DFT results

## Mo1 Se1 Te1 [P$\bar{3}$m1, trigonal]
r²SCAN+rVV10 results
cell volume V: 138.4 Å³
number of formula units Z: 2

## ordered Si$_{0.5}$Ge$_{0.5}$ [P$\bar{3}$m1, trigonal]
DFT-PBE results
cell volume V (4 atoms): 87.79 Å³

## Hf$_2$GaN (hafnium gallium nitride) [R$\bar{3}$m, rhombohedral]
rev-vdW-DF2 results
cell volume V (hexagonal axes, Z = 3): 183.8 Å³
volume per atom: 15.32 Å³

## BaCaHg$_4$P$_4$ (barium calcium mercury phosphide) [I$\bar{4}$m2, tetragonal]
DFT-r2SCAN results
cell volume V: 564.0 Å³
number of formula units Z: 2

## SrAgTeI [P4/nmm]
DFT-HSE06 results
cell volume V (8 atoms): 259.9 Å³

## Hf-Co-Al compound HfCo$_2$Al [I4/mmm, tetragonal]
DFT-PBEsol results
cell volume V (Z = 2): 106.0 Å³
volume per atom: 13.26 Å³

## Mn-Co-Al compound MnCo$_2$Al$_3$ [Cmmm, orthorhombic]
HISS results
remark: not the ground state
cell volume V (Z = 2): 154.3 Å³
volume per atom: 12.86 Å³

## AgAuBr$_4$ (silver gold bromide) [I4/mcm, tetragonal]
r²SCAN+rVV10 results
cell volume V (24 atoms): 646.8 Å³